HgAl2O4 (space group Fd-3m); DFT (r2SCAN); total spin moment 0.00 μB per formula unit
AlPtCoTi (space group F-43m); WC; total spin moment 1.44 μB per formula unit
Fe5Co3Pt2 (space group P4/mmm); DFT (PBEsol) (remark: another spin order may be lower); total spin moment 19.80 μB per formula unit
AlCaGeH (space group P4/nmm); r2SCAN+rVV10; total spin moment 0.00 μB per formula unit
Ce3InN (space group Pm-3m); DFT (r2SCAN) (remark: the magnetic order is undecided); total spin moment 0.00 μB per formula unit
PdRb2ClF3 (space group P1); DFT (r2SCAN); total spin moment 0.00 μB per formula unit
Al2PdDy (space group Cmcm); hybrid DFT (HSE06) (remark: another spin order may be lower); total spin moment 5.28 μB per formula unit
FeSrO4 (space group I4_1/a); DFT (r2SCAN); total spin moment 0.00 μB per formula unit
HgMg17Si9 (space group R3); DFT (r2SCAN); total spin moment 0.00 μB per formula unit
Ca2SnP2Cl2 (space group R-3m); DFT (PBE); total spin moment 0.00 μB per formula unit
MoNbSi2N5 (space group R3m); DFT (r2SCAN); total spin moment 0.00 μB per formula unit
WVO5 (space group Pmn2_1); HSE03; total spin moment 1.00 μB per formula unit
BiRu3Sb5 (space group Pmn2_1); r2SCAN+rVV10; total spin moment 0.00 μB per formula unit
Bi2PbLa5 (space group Ama2); DFT (r2SCAN); total spin moment 2.49 μB per formula unit
Co3Pb (space group Cmcm); SOGGA11 (remark: another spin order may be lower); total spin moment 3.68 μB per formula unit
FeNaRb2F6 (space group Fm-3m); hybrid DFT (HSE06) (remark: other calculations of this phase find no net moment); total spin moment 5.0 μB per formula unit
Co2MnSc (space group Fm-3m); DFT (PBE); total spin moment 4.34 μB per formula unit
Ga2MnO4 (space group Fd-3m); DFT (PBE); total spin moment 0.00 μB per formula unit
InTa6Sb (space group Pm-3); DFT (PBEsol); total spin moment 0.00 μB per formula unit
MoNbAgO6 (space group P2_1); DFT (r2SCAN); total spin moment 0.00 μB per formula unit
SnTi2Zr (space group Cmcm); DFT (r2SCAN); total spin moment 0.00 μB per formula unit
SnMnF6 (space group P-1); HSEsol; total spin moment 0.00 μB per formula unit
MnAg3Cl6 (space group P2_1/c); r2SCAN+U; total spin moment 4.03 μB per formula unit
CuCo (space group P-6m2); optB86b-vdW; total spin moment 1.59 μB per formula unit
NiPbF6 (space group R-3); DFT (r2SCAN) (remark: other calculations of this phase find no net moment); total spin moment 2.0 μB per formula unit
CuC4N6 (space group P4_2/mnm); rev-vdW-DF2 (remark: another spin order may be lower); total spin moment 1.00 μB per formula unit
Ga2Pt4Cr (space group Ibam); DFT (r2SCAN); total spin moment 0.00 μB per formula unit
Co4NiAl3 (space group P4mm); MS1 (remark: another spin order may be lower); total spin moment 5.67 μB per formula unit
RbCsO (space group P-62m); r2SCAN+rVV10; total spin moment 0.00 μB per formula unit
CuIn2O4 (space group P4/ncc); r2SCAN+D3(BJ)-ATM (remark: not the ground state); total spin moment 1.00 μB per formula unit
MnBe3S4 (space group I-42m); DFT (r2SCAN); total spin moment 0.00 μB per formula unit
Mn2CaCsBr8 (space group P-3); r2SCAN+U+rVV10; total spin moment 9.0 μB per formula unit